crystal  symmetry  case  expt.  theory  result
SiO2 (silicon(IV) oxide)  Pna21  +1.2% uniaxial strain along [010]  -  PET-OMat-S (machine-learned potential)  energy difference ΔE with respect to the unstrained lattice 0.397 meV atom⁻¹; uniaxial stress (tension positive) 0.675 GPa
Cs1 Hf2 Se6  Immm  -  -  r2SCAN  ρ 6.72 g cm⁻³; decomposition energy (negative if stable) 46 meV atom⁻¹; cohesive energy Ec 4.48 eV atom⁻¹; density of states at the Fermi level 0.07 per eV per atom
Ag1 Ga2 Ti1  P3m1  -  -  PBEsol  density of states within about 0.2 eV of the Fermi energy 0.832 states/eV per atom; ħω_p (directional average) 3.643 eV; ωp (basal plane) 3.975 eV; intraband plasma frequency ωp (E ∥ c) 2.865 eV; direction-averaged resistivity scaling figure of merit (ρ0λ) 12.83 10⁻¹⁶ Ω m²; product of resistivity and electron mean free path in the ab plane 11.26 10⁻¹⁶ Ω m²
ordered Sc0.5In0.5N  P3m1  -  -  revTPSS  electron band mass 0.17 mₑ
SrPbHf2O6  Imm2  -  -  a calculation of effective masses (r²SCAN on HSE06's structure, without spin-orbit coupling)  direction-averaged hole mass 2.27 mₑ; m*_DOS,e 0.95 mₑ; smallest principal value of the conduction-band effective mass tensor 0.43 mₑ; effective electron mass mn* in the direction of largest mass 0.85 mₑ; CB to CB+1 separation ΔE at the CBM k-point 1.78 eV; hole DOS mass 4.12 mₑ
NaAl(CN2)2  C2/m  -  -  r²SCAN+rVV10  net magnetic moment μ 0.00 μ_B/atom
Al2 Eu3 P4  C2/c  -  -  r2SCAN  V/N 23.5 Å³ per atom
ordered Ga0.5Al0.5Sb  R-3m  -  -  PBE+D3(BJ)  density of states within about 0.2 eV of the Fermi energy 0.552 states/eV per atom; ⟨vF⟩ 8.740 10⁵ m/s
Br6 Cl1 Hf2  C2  -  -  r²SCAN+rVV10  first-step mass loss due to Br release 18.3 %
full-Heusler Ru2TiGa  -  -  -  anisotropic Eliashberg theory in PBEsol  anisotropic Eliashberg Tc 1.4 K
NiTe (nickel monotelluride)  R3m  -  NiTe (NiAs type, P63/mmc): density = 8.37 g/cm³ (powder, X-ray density); NiTe (P63/mmc): cohesive energy = 660 kJ/mol (heats of formation)  r2SCAN  ρ 8.09 g cm⁻³; cohesive energy Ec 3.65 eV atom⁻¹; density of states at the Fermi level 0.527 per eV per atom
ordered Ga0.25Sc0.25Al0.5N  R-3m  -  -  r2SCAN  calculated minimum direct band gap 2.692 eV
W7Ta  P-4m2  -  -  PBEsol  B0 304 GPa
Cr1 F4 Zn1  P21/c  -  -  r²SCAN+U  V/N 12.2 Å³ per atom
Al2 Ba1 Cu5 Ge1  Cmcm  -  -  r2SCAN  net magnetic moment μ 0.00 μ_B/atom
As1 Be1 Li1  P4/nmm  -  -  r²SCAN with spin-orbit coupling  r²SCAN spin-splitting energy ΔE at the VBM 0.000 meV; valence-band-edge Rashba constant calculated with r²SCAN 0.00 eV Å; r2SCAN spin splitting at the conduction band minimum 0.000 meV; αR (CBM, r2SCAN) 0.00 eV Å; valley splitting at the valence band maximum (r2SCAN) 0.000 meV